compound	symmetry	functional	calculated minimum vertical gap between the valence and conduction bands [eV]	calculated electronic band gap E$_g$ with SOC included [eV]
Cs2SnS3	C2/m	r2SCAN+rVV10	2.83	2.84